First-principles data

[r2SCAN+rVV10] RuB2(110) [Pmmn]/YSi2(103) [I41/amd]: work of separation = 2.41 J/m², shortest distance across = 2.02 Å, contact potential = 0.998 eV
[r2SCAN+rVV10] InCuSiSe4 (I-4, #82): volume = 24.6 Å³ per atom
[r2SCAN] scandium titanium antimonide ScTi3Sb2 (I4mm, #107): resistivity times mean free path along worst axis = 31.3 ×10⁻¹⁶ Ω m², spin polarisation of current = 53 %
[r2SCAN] HfH2Te (R3m, #160): energy above hull = 0.0 meV/atom, cohesive energy = 3.92 eV/atom, density = 9.25 g/cm³, formation energy with spin-orbit coupling = -0.587 eV/atom